At the GGA-PBEsol level, LuO₇Si₂Y (space group C2/m, no. 12) shows a volume of the conventional unit cell (44 atoms) of 561.1 Å³.

According to r2SCAN meta-GGA, DyAuPb (space group F-43m) has a volume of the conventional unit cell (12 atoms) of 319.1 Å³.